Simulation summary

Compound, Symmetry, Theory, Result
La2InAl2, P4/mbm, r²SCAN, Al–Al nearest-neighbor distance 2.67 angstrom; first-neighbor distance r(In–Al) 2.95 angstrom; first-neighbor distance r(La–Al) 3.25 angstrom
Gd7LuO12, I212121, r²SCAN, first-neighbor distance r(Lu–O) 2.22 angstrom; first-neighbor distance r(Gd–O) 2.28 angstrom
EuN2SrZn, No. 107, r²SCAN, first-neighbor distance r(Zn–N) 1.83 angstrom; first-neighbor distance r(Eu–N) 2.38 angstrom; first-neighbor distance r(Sr–N) 2.54 angstrom
CoPd, No. 166, r²SCAN, first-neighbor distance r(Co–Pd) 2.63 angstrom
CuPtRhTi, No. 47, r²SCAN, first-neighbor distance r(Pt–Cu) 2.62 angstrom; first-neighbor distance r(Ti–Rh) 2.62 angstrom
Cs2I5In, No. 107, r2SCAN+rVV10, first-neighbor distance r(In–I) 2.74 angstrom; first-neighbor distance r(Cs–I) 4.04 angstrom
Al2CoY6, No. 44, r²SCAN, first-neighbor distance r(Y–Co) 2.77 angstrom; Al–Al nearest-neighbor distance 2.93 angstrom; first-neighbor distance r(Y–Al) 3.10 angstrom
Nb2Pt3S8, No. 55, r²SCAN, first-neighbor distance r(Pt–S) 2.32 angstrom; first-neighbor distance r(Nb–S) 2.46 angstrom
La8SSb3Te4, No. 166, r2SCAN+rVV10, first-neighbor distance r(La–S) 3.06 angstrom; first-neighbor distance r(La–Sb) 3.18 angstrom; first-neighbor distance r(La–Te) 3.24 angstrom
Sr2NiZn3Ga4, P-4m2, r²SCAN, first-neighbor distance r(Ni–Ga) 2.48 angstrom; first-neighbor distance r(Zn–Ga) 2.48 angstrom; first-neighbor distance r(Sr–Zn) 3.29 angstrom
GeRh5Sc2Si2, No. 127, r²SCAN, first-neighbor distance r(Rh–Si) 2.37 angstrom; first-neighbor distance r(Sc–Si) 2.66 angstrom; first-neighbor distance r(Rh–Ge) 2.67 angstrom
FeIr2Si, No. 63, r²SCAN, first-neighbor distance r(Ir–Si) 2.40 angstrom; first-neighbor distance r(Ir–Fe) 2.66 angstrom